DFT results

| Formula | Symmetry | System | Method | Remark | Result | experiment |
|---|---|---|---|---|---|---|
| SrCa3Pt2 | Pmc21 | - | DFT-r2SCAN | - | intraband plasma frequency 2.49 eV; Fermi velocity v_F (rms) 4.53 ×10⁵ m/s; ρ·λ 37.6 ×10⁻¹⁶ Ω m²; plasma frequency along the direction where it is lowest 2.48 eV; Drude plasma energy (maximum over directions) 2.51 eV; best-axis ρλ 36.7 ×10⁻¹⁶ Ω m² | - |
| monoclinic calcium titanium oxide (CaTiO3) | P21/c | - | DFT-r2SCAN | - | minimum Ti–O interatomic distance 1.80 angstrom; minimum Ca–O interatomic distance 2.28 angstrom | - |
| NaMgYI6 | P312 | - | DFT-PBEsol | - | wavenumber of the lowest-lying optical phonon at the Brillouin zone centre (negative if imaginary) 28.28 cm⁻¹; average ε_∞ 4.225; directionally averaged long-wavelength refractive index 2.055; extraordinary minus ordinary refractive index -0.084 | - |
| NiAs-type scandium monotelluride | - | (10-12) face | DFT-PBEsol | - | surface energy per unit area 0.80 J/m² | - |
| orthorhombic calcium fluoride (CaF2) | Pnma | - | HISS | - | theoretical E_gap 11.26 eV | CaF2 (fluorite, Fm-3m): band gap = 12.0 eV |
| monoclinic Cu2Ag5Zn4 | C2/m | - | DFT-r2SCAN | - | bulk resistivity times mean free path along the axis where the product is largest 10.8 ×10⁻¹⁶ Ω m² | - |
| hexagonal beryllium aluminum silicate (Be3Al2Si6O18) | P6/mcc | - | DFT-r2SCAN | - | electron effective mass m_n* (density of states) 0.54 m_e; effective density of states for electrons at T = 300 K 9.9e+18 cm^-3; energy separation between the two lowest conduction bands 1.62 eV; m_h* 2.5 m_e; density-of-states mass m_d* for holes 4.0 m_e; effective density of states at the valence band edge at 300 K 2e+20 cm^-3 | - |
| hexagonal KBa2BiFe4O10 | P63mc | - | DFT-r2SCAN | - | crystal density 5.25 g/cm3; ΔE vs. competing phases 52 meV/atom; atomisation energy per atom 4.99 eV/atom | - |
| La | P6/mmm | - | DFT-r2SCAN | - | unscreened free-carrier plasma energy ħω_p 4.37 eV; smallest eigenvalue of the unscreened plasma frequency tensor 3.80 eV; lowest plasmon energy ħω_pl 8.69 eV; localized surface plasmon resonance quality factor −ε_1/ε_2 at 633 nm 0.60; absorptance averaged over the solar spectrum in the opaque limit 28 %; fraction of daylight transmitted by a 10-nm-thick film 20 % | - |
| monoclinic La6Rh3Pt | P21/m | - | DFT-r2SCAN | - | theoretical SOC-corrected band gap 0.00 eV | - |
| CaC2O4 | Pmna | C vacancy, site 4h at 0 0.43 0.93 | r²SCAN with HSE06 band edges | - | full width at half maximum of the emission band at 300 K for electron capture at charge +1 0.98 eV | - |
| triclinic Cu(OTf)2 (CuC2S2O6F6) | P-1 | - | r²SCAN+rVV10 | - | second-order elastic constant C45 1.2 GPa; second-order elastic constant C46 -1.1 GPa; second-order elastic constant C56 -0.3 GPa | - |
| Ag2In2SeS3 | C2 | +0.5% biaxial strain in the (001) plane | HSE12 | without LO-TO splitting | highest optical phonon frequency at Γ 328 cm⁻¹ | - |
| La3TiAs5 | P63/mcm | - | DFT-r2SCAN | - | L* (CIELAB colour) 73; CIE a* 1; CIELAB yellow-blue coordinate b* 3; C* value in CIELAB color space 3 | - |
| cubic Ca2As | Fm-3m | - | r²SCAN+rVV10 | - | intraband plasma frequency 3.45 eV; Fermi velocity v_F (rms) 5.70 ×10⁵ m/s; ρ·λ 23.6 ×10⁻¹⁶ Ω m² | - |
| antipolar orthorhombic zirconium dioxide | - | - | DFT-r2SCAN | - | Zr phonon band center 231 cm⁻¹; O phonon band center 445 cm⁻¹ | - |
| zinc-blende InP | F-43m | Cd on In's site next to interstitial H | DFT-r2SCAN | - | binding energy E_b (positive if bound) for Cd_{In}[−1] + H_{i}[+1] → (Cd_{In}-H_{i})[0] 0.81 eV | - |
| Cmcm TiSi2(010) on R-3 ZnTiO3(10-14) | - | - | r²SCAN+rVV10 with HSE06 band edges | this method failed a lab check: a barrier's change between two metals on one substrate | n-SBH 0.87 eV; p-SBH 3.89 eV | - |
| olivine-type LiCdPO4 | - | - | DFT-r2SCAN | - | E_above_hull 0.0 meV/atom; atomisation energy per atom 4.74 eV/atom; crystal density 4.40 g/cm3 | - |
| monoclinic Cs3Rb2IrO6 | C2/m | - | DFT-r2SCAN | - | Curie point temperature 56 K; magnetic ordering temperature in the mean-field approximation 79 K; Curie-Weiss temperature θ_CW 79 K; total magnon bandwidth W_mag 42 meV | - |
| monoclinic manganese monosilicide (MnSi) | P21/c | - | r²SCAN + spin-orbit coupling | - | MAE/V 0.47 MJ/m³; MCA energy 0.069 meV per magnetic atom; anisotropy field B_a 1.2 T; magnetic hardness parameter √(K/(μ₀M_s²)) 0.80; theoretical (BH)_max 184 kJ/m³; spin contribution to the magnetization 0.96 T | MnSi (B20, P213): saturation magnetisation = 0.205 T (bulk) |
| orthorhombic La2Pt3Al4Si2 | Cmmm | - | DFT-r2SCAN | - | average volume per atom 19.5 Å^3/atom | - |
| Mg3NiAl3Ge2 | P-62m | - | DFT-r2SCAN | - | unscreened free-carrier plasma energy ħω_p 4.40 eV; smallest eigenvalue of the unscreened plasma frequency tensor 3.55 eV; lowest plasmon energy ħω_pl 15.90 eV; absorptance averaged over the solar spectrum in the opaque limit 41 %; fraction of daylight transmitted by a 10-nm-thick film 12 %; width of the energy range where the principal components of Re ε differ in sign 0.00 eV | - |
| ThCr2Si2-type NdIr2Si2 | - | - | DFT-r2SCAN | - | second-order elastic constant C11 323 GPa; second-order elastic constant C12 143 GPa; second-order elastic constant C13 94.9 GPa; second-order elastic constant C33 250 GPa; second-order elastic constant C44 118 GPa; second-order elastic constant C66 152 GPa | - |